{"formula": "BiO2", "sg": "C2/c", "xc": "MACE-MPA-0 (machine-learned potential)", "volume of the unit cell (24 atoms) [Å³]": 385.1}
{"formula": "tantalum niobium cobalt silicide TaNbCo₂Si₄", "sg": "P4̄m2", "xc": "OFR2", "cell volume V [Å³]": 104.7, "number of formula units Z": 1}
{"formula": "intermetallic CaHfPt₂", "sg": "Fm3̄m", "xc": "DFT-r2SCAN", "unit-cell volume [Å³]": 304.3, "number of atoms in the cell": 16, "volume per atom [Å³]": 19.02}
{"formula": "InGaSe2", "sg": "R3m", "xc": "PBEsol+D3(BJ)", "volume of the conventional unit cell (hexagonal axes) [Å³]": 299.8, "number of atoms in the cell": 12, "volume per atom [Å³]": 24.98}
{"formula": "Rb₂GeSb₂", "sg": "Ibam", "xc": "SevenNet-0+D3(BJ) (machine-learned potential)", "unit cell volume [Å³]": 788.5, "number of atoms in the cell": 20}
{"formula": "CuGaTeS", "sg": "Cc", "xc": "DFT-r2SCAN", "cell volume V [Å³]": 361.8, "number of formula units Z": 4}
{"formula": "Si₃GeC₄", "sg": "P4̄3m", "xc": "DFT-PBEsol", "volume of the unit cell [Å³]": 85.74, "number of formula units Z": 1}
{"formula": "orthorhombic CdP₂", "xc": "PET-OMat-S+D3(BJ) (machine-learned potential)", "unit cell volume (Z = 4) [Å³]": 275.6}
{"formula": "TlGaF6", "sg": "R-3", "xc": "DFT-PBEsol", "unit cell volume (hexagonal axes, Z = 3) [Å³]": 327.7}
{"formula": "titanium molybdenum tungsten boride Ti₃Mo₂WB₆", "sg": "C2", "xc": "DFT-r2SCAN", "unit cell volume [Å³]": 246.0, "number of atoms in the cell": 24}
{"formula": "Ni2B", "sg": "I4/mcm", "xc": "DFT-HSE06", "unit cell volume [Å³]": 102.0, "number of atoms in the cell": 12}
{"formula": "Sr₃MgGe₂O₈", "sg": "P2₁/c", "xc": "DFT-r2SCAN", "volume of the unit cell [Å³]": 430.6, "number of atoms in the cell": 28}
{"formula": "intermetallic Nb₅Cu", "sg": "P4/mmm", "xc": "TM", "unit-cell volume (Z = 1) [Å³]": 100.7}
{"formula": "In₆PAs₄Sb", "sg": "P3m1", "xc": "DFT-PBEsol", "cell volume V [Å³]": 344.7, "number of atoms in the cell": 12}
{"formula": "rock-salt TiN", "sg": "Fm-3m", "xc": "DFT-PBE", "unit cell volume [Å³]": 76.86, "number of formula units Z": 4, "volume per atom [Å³]": 9.608}
{"formula": "MgNiGe₃As₄", "sg": "P1", "xc": "r2SCAN+rVV10", "unit cell volume [Å³]": 179.0, "number of atoms in the cell": 9}
{"formula": "aluminum gallium phosphide AlGaP₂", "sg": "P4̄m2", "xc": "PET-MAD-S 1.6 (machine-learned potential)", "unit cell volume [Å³]": 81.57, "number of formula units Z": 1, "volume per atom [Å³]": 20.39}
{"formula": "Cs4Br3I", "sg": "Cmmm", "xc": "DFT-r2SCAN", "unit-cell volume (16 atoms) [Å³]": 823.5}
{"formula": "InAl₂B₂Sb₄P", "sg": "Imm2", "xc": "DFT-r2SCAN", "cell volume V (Z = 2) [Å³]": 475.8}
{"formula": "titanium aluminum boride Ti₂AlB₆", "sg": "P6/mmm", "xc": "DFT-r2SCAN", "unit cell volume [Å³]": 75.87, "number of atoms in the cell": 9, "volume per atom [Å³]": 8.430}
{"formula": "Hf2Ti6SiGe3", "sg": "C2", "xc": "DFT-r2SCAN", "cell volume V [Å³]": 402.9, "number of formula units Z": 2}
{"formula": "thallium tantalum sulfide Tl₄Ta₂S₁₁", "sg": "P1̄", "xc": "DFT-PBE", "unit cell volume [Å³]": 970.7, "number of atoms in the cell": 34, "volume per atom [Å³]": 28.55}
{"formula": "ordered InAs₀.₇₅P₀.₂₅", "sg": "P4̄3m", "xc": "GFN1-xTB (tight binding)", "unit cell volume (8 atoms) [Å³]": 221.4, "volume per atom [Å³]": 27.68}
{"formula": "barium copper oxide Ba₂CuO₄", "sg": "I4/mmm", "xc": "r2SCAN+rVV10", "unit cell volume (14 atoms) [Å³]": 204.5, "volume per atom [Å³]": 14.61}